Calculations on cubic lanthanum polonide (No. 225) with r2SCAN-L yield a cell volume V of 291.6 Å³ and a number of atoms in the cell of 8. Calculations on hexagonal Al1 Nd1 Zn1 (No. 189) with PBEsol yield a cell volume V of 186.4 Å³ and a number of formula units Z of 3. Calculations on cubic F6 In2 Mo1 Na1 (No. 225) with r2SCAN+rVV10 yield a cell volume V of 621.7 Å³ and a number of formula units Z of 4. With r2SCAN+rVV10+SOC, we obtain for rhombohedral C1 Si9 (No. 160) a cell volume V (hexagonal axes) of 543.8 Å³, a number of atoms in the cell of 30 and a volume per atom of 18.13 Å³. With PBEsol, we obtain for trigonal Cs3 Na2 Rb1 Sb2 (No. 156) a cell volume V of 343.1 Å³, a number of formula units Z of 1 and a volume per atom of 42.88 Å³. With r2SCAN+rVV10, we obtain for triclinic Ca1 I4 (No. 2) a cell volume V (10 atoms) of 396.3 Å³ and a volume per atom of 39.63 Å³. With PET-MAD-S 1.6 (machine-learned potential), we obtain for cubic F6 Ga1 Nb1 (No. 225) a cell volume V of 765.5 Å³, a number of atoms in the cell of 32 and a volume per atom of 23.92 Å³. With r2SCAN, we obtain for rhombohedral erbium trialuminide (No. 166) a cell volume V (hexagonal axes, Z = 15) of 1122 Å³ and a volume per atom of 18.70 Å³. With r2SCAN, we obtain for cubic Co5 Cu1 Se8 (No. 216) a cell volume V (56 atoms) of 989.0 Å³. With r2SCAN+rVV10, we obtain for trigonal rubidium hafnium chloride (No. 164) a cell volume V (Z = 1) of 248.2 Å³. With Stillinger-Weber (force field), we obtain for tetragonal Cd1 Hg1 S4 Zn2 (No. 82) a cell volume V (16 atoms) of 356.5 Å³. Calculations on trigonal Be2 Cd1 Mg1 Te4 (No. 156) with SevenNet-l3i5+D3(BJ) (machine-learned potential) yield a cell volume V of 222.9 Å³ and a number of formula units Z of 1. With PBEsol, we obtain for monoclinic Nb1 O1 S7 Ta1 W2 (No. 8) a cell volume V (Z = 2) of 433.1 Å³ and a volume per atom of 18.05 Å³. Calculations on tetragonal Fe1 Hf2 P2 Pd1 (No. 115) with HSE06 yield a cell volume V of 97.04 Å³ and a number of atoms in the cell of 6. Calculations on orthorhombic Ca3 N1 Sb2 Sc1 (No. 71) with PBEsol yield a cell volume V of 330.4 Å³ and a number of atoms in the cell of 14. Calculations on hexagonal Bi2 In2 Sr1 (No. 194) with r2SCAN+rVV10 yield a cell volume V (10 atoms) of 355.4 Å³. Calculations on orthorhombic As1 Ga3 Sb2 (No. 44) with LDA yield a cell volume V of 314.7 Å³, a number of atoms in the cell of 12 and a volume per atom of 26.23 Å³. With PBEsol, we obtain for trigonal Ge1 Si1 (No. 156) a cell volume V of 169.8 Å³ and a number of atoms in the cell of 8. With PBE, we obtain for quartz (silica) (No. 154) a cell volume V (Z = 3) of 120.3 Å³ and a volume per atom of 13.37 Å³. Calculations on rhombohedral Ga1 P1 S1 Zn1 (No. 160) with PBE yield a cell volume V (hexagonal axes) of 252.2 Å³ and a number of atoms in the cell of 12. Calculations on rhombohedral Li2 Mo1 O6 Re1 (No. 148) with PBE yield a cell volume V (hexagonal axes) of 314.2 Å³, a number of atoms in the cell of 30 and a volume per atom of 10.47 Å³. Calculations on cubic Ga1 Mg3 N1 (No. 221) with HISS yield a cell volume V (Z = 1) of 77.26 Å³. With PET-OMAD-S (machine-learned potential), we obtain for tetragonal Al1 Cu6 Ge1 (No. 123) a cell volume V of 96.75 Å³, a number of formula units Z of 1 and a volume per atom of 12.09 Å³. With r2SCAN+rVV10, we obtain for rhombohedral Pt1 Se2 Tl6 (No. 148) a cell volume V (hexagonal axes) of 784.4 Å³ and a number of atoms in the cell of 27. Calculations on orthorhombic Cu1 Mg1 Se2 Tl1 (No. 66) with PBEsol yield a cell volume V (Z = 4) of 455.0 Å³. Calculations on hexagonal Fe6 Ge6 Zr1 (No. 191) with r2SCAN yield a cell volume V (Z = 1) of 180.7 Å³ and a volume per atom of 13.90 Å³. Calculations on cubic Al1 Ga3 P4 (No. 215) with PBE yield a cell volume V of 169.7 Å³, a number of formula units Z of 1 and a volume per atom of 21.21 Å³. Calculations on tetragonal Nb2 Sb3 Si1 (No. 115) with r2SCAN-L yield a cell volume V of 122.9 Å³ and a number of atoms in the cell of 6. With LDA, we obtain for cubic cesium silver bismuth bromide a cell volume V of 1344 Å³, a number of atoms in the cell of 40 and a volume per atom of 33.60 Å³. Calculations on orthorhombic Cl3 In2 Na1 (No. 71) with GAM yield a cell volume V (Z = 2) of 379.4 Å³. With PBE, we obtain for Co2B (I4/mcm) a cell volume V of 104.4 Å³ and a number of formula units Z of 4. Calculations on rhombohedral titanium diselenide (No. 166) with rVV10 yield a cell volume V (hexagonal axes) of 208.4 Å³ and a number of atoms in the cell of 9.